Simulation summary

[r2SCAN+U] Ag2ZnNiF6 [P-1]: magnetic moment per formula unit = 0.00 μB
[DFT (r2SCAN)] Fe2TaGa [Fm-3m]: magnetic moment = 0.00 μB per formula unit
[MS-PBEl] LaEu2Al6Ge6 [P-31m] (remark: another spin order may be lower): magnetic moment = 14.06 μB/formula unit
[DFT (r2SCAN)] InMo3N5 [P4/mmm]: magnetic moment per formula unit = 0.00 μB
[hybrid DFT (HSE06)] Na2InFeO4 [P2/m]: magnetic moment per formula unit = 0.00 μB
[hybrid DFT (HSE06)] Nb2Mo2Se5Te3 [P3m1] (remark: another spin order may be lower): magnetic moment = 1.86 μB/formula unit
[PBE+U] K4MnAuO5 [Cmcm] (remark: another spin order may be lower): magnetic moment per formula unit = 4.00 μB
[DFT (r2SCAN)] Ce3Ni2Ga2 [Pbcm]: magnetic moment = 3.00 μB per formula unit